DFT results

According to r2SCAN+rVV10, Rb<sub>4</sub>GeS<sub>4</sub> (P4<sub>2</sub>/nmc) has an effective mass of conduction electrons within the a–b plane of 0.44 m0 and a m<sub>e</sub>* along c of 0.52 m0.

According to r2SCAN+rVV10, AsTe (Fm-3m) has a dω/dP of the highest-frequency Γ-point mode of 5.78 cm⁻¹ per GPa, a mode Grüneisen parameter of the highest-frequency zone-center phonon of 2.79, a γ<sub>min</sub> for Γ-point modes with ω > 50 cm⁻¹ of 2.79, a bulk modulus B under hydrostatic conditions of 71 GPa and an ω<sub>max</sub>(Γ) without LO-TO splitting of 147 1/cm.

At the PBEsol+DMFT level, Nb<sub>2</sub>NiAs (P2<sub>1</sub>/m) shows a theoretical E<sub>gap</sub> of 0.00 eV.

According to r2SCAN+rVV10, Pm-3m FeRh(100) on Fm-3m Cu(111), fit 3 has an ideal work of separation (W<sub>sep</sub>) of 3.59 J/m², a shortest interatomic distance across the interface of 2.47 Å and a contact potential V<sub>c</sub> of -0.621 eV.

According to DFT-PBEsol, In<sub>2</sub>Ga<sub>2</sub>AlP<sub>5</sub> (I-4m2) has a lowest optical phonon frequency at Γ (imaginary shown as negative) of 57.54 1/cm, an average high-frequency dielectric constant of 10.38 and a long-wavelength index of refraction (isotropic average) of 3.222.

At the DFT-r2SCAN level, ScMnNi (Imma) shows an atomic volume of 15.0 Å3/atom.

At the DFT (LDA) level, InAlAsBi (P222<sub>1</sub>) shows a G<sub>VRH</sub> of 23.58 GPa, a modulus of elasticity (Hill average) of 61.42 GPa, a ν<sub>H</sub> of 0.302, a longitudinal acoustic velocity (polycrystalline average) of 3.709 km/s, an aggregate shear-wave velocity V<sub>S</sub> of 1.974 km/s and a Debye temperature Θ<sub>D</sub> from the average sound velocity of 213.3 K.

At the DFT-r2SCAN level, SrCu<sub>2</sub>F<sub>11</sub> (I4/mcm) shows an energy separation to the next valence band of the same spin of 0.00 eV.

According to r2SCAN with HSE06 band edges, a substitutional La impurity at the Ca site (La<sub>Ca</sub>) in Ca<sub>11</sub>Al<sub>14</sub>O<sub>32</sub> (C2) (Wyckoff 4c, x = 0.13, y = 0.36, z = 0.39) (remark: further charges may be stable) has a number of unpaired electrons in the +1 charge state of 0.00 and a number of unpaired electrons in the 0 charge state of 1.

According to DFT-PBEsol, BaPt<sub>2</sub>As (I-42d) (0.5 GPa) has a lowest optical phonon frequency at Γ (imaginary shown as negative) of 10.86 1/cm.

According to r2SCAN+U, In2 Mo1 O8 U1 (Cmmm) has a magnitude of the Mo spin magnetic moment with spin-orbit coupling of 1.07 Bohr magnetons.

According to DFT-r2SCAN, Ba<sub>2</sub>Sr<sub>5</sub>Ca<sub>4</sub> (C2/m) has an atomic volume of 52.5 Å3/atom.

At the r2SCAN+rVV10 level, La<sub>6</sub>SbSe<sub>3</sub>S<sub>2</sub> (C2/m) shows an unscreened Drude plasma energy of 3.57 eV, a lowest principal unscreened plasma frequency of 3.13 eV, a lowest-energy plasmon of 11.41 eV, a solar absorptance of an opaque sample of 51 %, a light transmittance τ<sub>v</sub> of a 10 nm layer of 68 % and an energy width ΔE of the hyperbolic window of 0.00 eV.

At the DFT-r2SCAN level, Rh<sub>2</sub>Zn<sub>3</sub>Sn<sub>2</sub> (P6<sub>3</sub>/mmc) shows a per-atom electron population of the occupied Sn(5p) states of 2.8 and a Sn 5p-band center vs. E<sub>F</sub> (occupied states) of -3.25 eV.

At the r2SCAN+U level, CaLa<sub>3</sub>Mn<sub>4</sub>O<sub>10</sub> (Pc) shows a principal EFG component V<sub>zz</sub> at the Ca site of 2.28 ×10²¹ V/m², a η of the EFG at Ca of 0.44, a Ca NQCC (absolute value) of 2.25 MHz and a max. NQR freq. (Ca) of 0.473 MHz.

At the DFT-r2SCAN level, Sc<sub>8</sub>C<sub>3</sub>OS<sub>3</sub> (R-3m) shows an atomic volume of 15.5 Å3/atom.